formula & symmetry & functional & result \\
\hline
Br2OU & Cm & r²SCAN+rVV10 & electron effective mass m* 9.50 m0 \\
Li3MnTi2S6 & C2/m & r2SCAN & density of states effective mass for electrons 3.6 m0; conduction-band effective DOS at 300 K 1.7e+20 per cm³; ΔE to next CB (same spin) 0.10 eV; m_h 2.5 m0; m_h* (DOS) 6.9 m0; valence band effective density of states N_v at 300 K 4.5e+20 per cm³ \\